r²SCAN+rVV10 with HSE06 band edges gives Br on Se's site in Al2Se3 (Cc) (site 4a at 0.14 0.42 0.36, in the growth that favours it most) a ΔEf(q = +1) with the Fermi energy at the VBM of -1.10 eV, a ΔEf(q = 0) with the Fermi energy at the VBM of 1.34 eV and a ΔEf(q = -1) with the Fermi energy at the VBM of 3.45 eV. r²SCAN with HSE06 band edges predicts that an In-on-Al substitution in aluminium nitride (in the growth that favours it most) has a ΔEf(q = 0) with the Fermi energy at the VBM of 1.55 eV, a ΔEf(q = -1) with the Fermi energy at the VBM of 7.50 eV and a ΔEf(q = -2) with the Fermi energy at the VBM of 12.98 eV. r²SCAN with HSE06 band edges gives a Ti vacancy in Ti2Pd2AlSb (I-42d) (in the growth that favours it most) (remark: further charges may be stable) a ΔEf(q = 0) with the Fermi energy at the VBM of 2.89 eV, a ΔEf(q = -1) with the Fermi energy at the VBM of 3.29 eV, a ΔEf(q = -2) with the Fermi energy at the VBM of 3.84 eV, a ΔEf(q = -3) with the Fermi energy at the VBM of 4.43 eV and a ΔEf(q = -4) with the Fermi energy at the VBM of 5.19 eV. r²SCAN with HSE06 band edges predicts that a K-on-Ba substitution in Ba(AsF6)F (P-1) (in the growth that favours it most) has a ΔEf(q = +1) with the Fermi energy at the VBM of 1.13 eV, a ΔEf(q = 0) with the Fermi energy at the VBM of 1.67 eV and a ΔEf(q = -1) with the Fermi energy at the VBM of 3.22 eV. r²SCAN with HSE06 band edges predicts that a S vacancy in Ag3SbS4 (I-42m) (in the growth that favours it most) (remark: further charges may be stable) has a ΔEf(q = 0) with the Fermi energy at the VBM of 0.58 eV. r²SCAN+rVV10 with HSE06 band edges predicts that a Si-on-Sn antisite defect in Mg2SnSiAs4 (I-4) (in the growth that favours it most) has a ΔEf(q = +2) with the Fermi energy at the VBM of 1.11 eV, a ΔEf(q = 0) with the Fermi energy at the VBM of 0.14 eV and a ΔEf(q = -2) with the Fermi energy at the VBM of 4.51 eV. r²SCAN+rVV10 with HSE06 band edges predicts that a Sn-on-Sb substitution in BiSbTe3 (R3m) (in the growth that favours it most) has a ΔEf(q = 0) with the Fermi energy at the VBM of 0.24 eV and a ΔEf(q = -1) with the Fermi energy at the VBM of 0.24 eV. r²SCAN with HSE06 band edges gives K on Na's site in KNa2P3O9 (P-1) (site 2i at 0.29 0.22 0.49, in the growth that favours it most) a ΔEf(q = 0) with the Fermi energy at the VBM of 0.32 eV. r²SCAN with HSE06 band edges predicts that Si on Mg's site in CaMgSi2O6 (C2/c) (in the growth that favours it most) (remark: further charges may be stable) has a ΔEf(q = +2) with the Fermi energy at the VBM of -6.72 eV, a ΔEf(q = +1) with the Fermi energy at the VBM of -2.06 eV and a ΔEf(q = 0) with the Fermi energy at the VBM of 2.66 eV. r²SCAN with HSE06 band edges gives a C vacancy in dimagnesium tricarbide (C2/m) (site 2a at 0 0 0, in the growth that favours it most) (remark: further charges may be stable) a ΔEf(q = +2) with the Fermi energy at the VBM of -0.50 eV, a ΔEf(q = +1) with the Fermi energy at the VBM of 0.94 eV, a ΔEf(q = 0) with the Fermi energy at the VBM of 2.49 eV, a ΔEf(q = -1) with the Fermi energy at the VBM of 4.32 eV and a ΔEf(q = -2) with the Fermi energy at the VBM of 6.23 eV. r²SCAN with HSE06 band edges predicts that N vacancy in ZnAl2GeN4 (I-42m) (in equilibrium with the phases into which the crystal would decompose) has a ΔEf(q = +3) with the Fermi energy at the VBM of -0.29 eV, a ΔEf(q = +2) with the Fermi energy at the VBM of 0.08 eV, a ΔEf(q = +1) with the Fermi energy at the VBM of 0.63 eV, a ΔEf(q = 0) with the Fermi energy at the VBM of 4.05 eV, a ΔEf(q = -1) with the Fermi energy at the VBM of 8.00 eV and a ΔEf(q = -2) with the Fermi energy at the VBM of 12.81 eV. r²SCAN with HSE06 band edges gives S on As's site in ZnAlAsS (R3m) (in the growth that favours it most) a ΔEf(q = +1) with the Fermi energy at the VBM of -0.80 eV, a ΔEf(q = 0) with the Fermi energy at the VBM of 1.44 eV and a ΔEf(q = -1) with the Fermi energy at the VBM of 3.79 eV. r²SCAN with HSE06 band edges predicts that a F-on-O substitution in scheelite-type calcium molybdenum oxide (I41/a) (in the growth that favours it most) (remark: further charges may be stable) has a ΔEf(q = +1) with the Fermi energy at the VBM of -2.25 eV and a ΔEf(q = 0) with the Fermi energy at the VBM of 1.31 eV. r²SCAN+rVV10 with HSE06 band edges gives H at an interstitial site in chalcostibite-type copper antimony diselenide (in the growth that favours it most) a ΔEf(q = +1) with the Fermi energy at the VBM of 1.02 eV and a ΔEf(q = -1) with the Fermi energy at the VBM of 2.28 eV. r²SCAN with HSE06 band edges gives an As interstitial in scheelite-type lanthanum orthoarsenate (in the growth that favours it most) a ΔEf(q = -1) with the Fermi energy at the VBM of 8.96 eV, a ΔEf(q = -2) with the Fermi energy at the VBM of 14.20 eV and a ΔEf(q = -3) with the Fermi energy at the VBM of 18.07 eV. r²SCAN with HSE06 band edges gives an Al-on-Si substitution in Cu2MgSiSe2S2 (Fmm2) (in the growth that favours it most) a ΔEf(q = 0) with the Fermi energy at the VBM of 1.03 eV and a ΔEf(q = -1) with the Fermi energy at the VBM of 1.17 eV. r²SCAN+rVV10 with HSE06 band edges predicts that a S-on-Bi antisite defect in Bi2Se2S (Pnma) (site 4c at 0.01 0.25 0.17, in the growth that favours it most) has a ΔEf(q = +1) with the Fermi energy at the VBM of 0.48 eV, a ΔEf(q = 0) with the Fermi energy at the VBM of 1.48 eV and a ΔEf(q = -1) with the Fermi energy at the VBM of 1.56 eV. r²SCAN with HSE06 band edges gives an Al-on-Sn substitution in Ba2TiSnO6 (Fm-3m) (in the growth that favours it most) (remark: further charges may be stable) a ΔEf(q = +1) with the Fermi energy at the VBM of 0.76 eV and a ΔEf(q = -1) with the Fermi energy at the VBM of 2.51 eV. r²SCAN+rVV10 with HSE06 band edges predicts that H at an interstitial site in PdGeSeS2 (C2/m) (in the growth that favours it most) (remark: further charges may be stable) has a ΔEf(q = +1) with the Fermi energy at the VBM of 0.12 eV and a ΔEf(q = -1) with the Fermi energy at the VBM of 3.49 eV. r²SCAN with HSE06 band edges predicts that a C-on-O substitution in zinc diselenite (Pbcn) (site 4c at 0 0.43 0.25, in equilibrium with the phases into which the crystal would decompose) (remark: further charges may be stable) has a ΔEf(q = +2) with the Fermi energy at the VBM of 2.60 eV, a ΔEf(q = +1) with the Fermi energy at the VBM of 4.02 eV, a ΔEf(q = 0) with the Fermi energy at the VBM of 6.32 eV and a ΔEf(q = -1) with the Fermi energy at the VBM of 8.87 eV. r²SCAN+rVV10 with HSE06 band edges predicts that a H vacancy in NH4Y(C2O4)(SO4)·H2O (P21/c) (site 4e at 0.03 0.59 0.26, in equilibrium with the phases into which the crystal would decompose) has a ΔEf(q = +1) with the Fermi energy at the VBM of 0.73 eV, a ΔEf(q = 0) with the Fermi energy at the VBM of 2.27 eV and a ΔEf(q = -1) with the Fermi energy at the VBM of 4.82 eV. r²SCAN+rVV10 with HSE06 band edges predicts that a Pt vacancy in PtOF2 (Pca21) (in equilibrium with the phases into which the crystal would decompose) (remark: further charges may be stable) has a ΔEf(q = -1) with the Fermi energy at the VBM of 6.34 eV, a ΔEf(q = -2) with the Fermi energy at the VBM of 8.35 eV, a ΔEf(q = -3) with the Fermi energy at the VBM of 10.94 eV and a ΔEf(q = -4) with the Fermi energy at the VBM of 13.68 eV. r²SCAN with HSE06 band edges predicts that a Sc vacancy in BaPdSc2Se4 (Cmcm) (in the growth that favours it most) (remark: further charges may be stable) has a ΔEf(q = -3) with the Fermi energy at the VBM of 1.49 eV. r²SCAN with HSE06 band edges gives a N-on-O substitution in BaTe4O9 (C2/c) (site 8f at 0.01 0.5 0.06, in the growth that favours it most) (remark: further charges may be stable) a ΔEf(q = +2) with the Fermi energy at the VBM of 1.46 eV, a ΔEf(q = +1) with the Fermi energy at the VBM of 3.26 eV and a ΔEf(q = -1) with the Fermi energy at the VBM of 4.74 eV.